DFT results

Mg2CdZnO4 (space group I-42m) | r²SCAN | Cd 4d orbital occupancy per atom: 9.9 | DOS-weighted average of E − E_VBM over occupied Cd 4d states: -6.51 eV | Zn 3d orbital occupancy per atom: 9.9 | DOS-weighted average of E − E_VBM over occupied Zn 3d states: -4.06 eV | O 2p orbital occupancy per atom: 5.4 | DOS-weighted average of E − E_VBM over occupied O 2p states: -1.96 eV
HgReO4Cl (space group C2/m) | r2SCAN+rVV10 | formation energy from the elements: -1.33 eV per atom